First-principles data

* Zn2PCl2 in C2/m: r²SCAN hole effective mass m_h* harmonically averaged over directions 0.686 m0
* TlMoOI4 in C2: r2SCAN+U+rVV10 total magnetic moment per atom 0.00 μ_B/atom
* Na2CeSbSe4 in P2/m, no. 10: r2SCAN+rVV10 mean atomic volume 26.4 Å3/atom
* ZnInGaTe2S2 in C2, no. 5: r2SCAN+rVV10 E above hull 62 meV/atom, cohesive energy 3.27 eV/atom, mass per unit volume 4.98 g/cc, heat of formation with spin-orbit effects included -0.617 eV/atom
* A-type yttrium(III) oxide, uniaxial [1-100] strain of -2.4%: PBEsol calculated VBM–CBM gap 4.15 eV; vs lab value: unstrained Y2O3 (Ia-3): band gap = 5.5 eV
* Ca4Se3Te in I4/mmm: r²SCAN mass per unit volume 3.921 g/cc, average nearest-neighbor distance 2.981 angstrom, a 6.065 angstrom, c-axis length 12.08 angstrom, ⟨d_NN⟩ (Ca site, 6-fold coordination) 3.029 angstrom
* SrRuO4F in C2/m, no. 12: r²SCAN Néel point 17 K, magnetic transition temperature from mean-field theory (MFT) 48 K, Θ_CW -32 K, magnon bandwidth W 24 meV, spin-wave velocity v_sw (maximum) 6.9 km s⁻¹, minimum magnon velocity v_min 5.2 km s⁻¹
* MoNiAs in Pnma, no. 62: r²SCAN magnitude of the Ni quadrupole coupling constant 8.40 MHz, highest ν_NQR(Ni) 4.41 MHz, zz component of the As electric-field-gradient tensor in its principal axis system -3.36 ×10²¹ V/m², As-site field-gradient asymmetry parameter 0.85, magnitude of the As quadrupole coupling constant 25.3 MHz, highest ν_NQR(As) 14.1 MHz
* Y3Pt8Au in R3m, no. 160: r²SCAN imaginary part of the interband dielectric function at 3 eV 15, imaginary part of the interband dielectric function at 5 eV 6.7
* Tb2NiMnO6 in P21/c: r2SCAN+U (remark: 4f levels left out) calculated VBM–CBM gap 2.09 eV
* SrSiO3 in Pm-3m: r2SCAN (on a learned potential's structures, which DFT didn't relax again where its forces were small, with any size correction from that potential's own relaxations) activation barrier for oxygen vacancy migration in three dimensions 0.31 eV
* KSbO3-type La3Ir3O11 (110): r²SCAN r2SCAN molecular adsorption energy of H2 -0.80 eV